Computed values

Sc$_6$CSe$_2$ in No. 14 was studied in r²SCAN, where its mean Bader basin volume (Sc) equals 16.7 Å³, its mean Bader basin volume (C) equals 18.6 Å³ and its mean Bader basin volume (Se) equals 29.1 Å³.